Computed values

Compound & Space group & System & Functional & Remark & Result \\
\hline
orthorhombic CrSCl & No. 59 & - & r²SCAN+rVV10 & - & calculated minimum direct energy gap 1.02 eV \\
zincblende CdS & - & cadmium-site cobalt (CoCd) & r²SCAN with HSE06 band edges & - & zero-phonon transition energy for electron capture by the q = +1 defect 1.86 eV; lattice relaxation energy for electron capture by the +1 charge state 0.27 eV; average vibrational quantum for electron capture by a centre of charge +1 32 meV; Huang–Rhys factor (lower bound) for electron capture in the +1 charge state 8.2; classical NMP barrier (e⁻ capture, initial charge state +1) 2.41 eV; emission peak energy for radiative electron capture in charge state +1 1.60 eV \\
Fr2RbTlBr6 & Fm-3m & - & r²SCAN+rVV10 & - & E_above_hull 40 meV per atom; density ρ 4.92 g/cm³; E$_{form}$ (SOC) -1.435 eV/atom \\
rhombohedral Ba$_2$AuP & No. 160 & - & WC & doubtful: it includes the strain energy of another functional's geometry & energy relative to the Fm$\bar{3}$m phase 74.30 meV per atom \\